Simulation summary

ordered W0.75Mo0.25Te0.5Se1.5 in P-6m2, no. 187 by HSE06+SOC -> thermoelectric power of the undoped crystal at 600 K with density-of-states scattering -212 uV/K, thermoelectric power of the undoped crystal at 900 K with density-of-states scattering -191 uV/K
Ca3Ir(CN)3 in P63/m, electrons by HSE06+SOC -> peak thermoelectric power factor per relaxation time at 300 K 4.0 ×10¹⁰ W/(m K² s), peak thermoelectric power factor per relaxation time at 600 K 11 ×10¹⁰ W/(m K² s), peak thermoelectric power factor per relaxation time at 900 K 20 ×10¹⁰ W/(m K² s)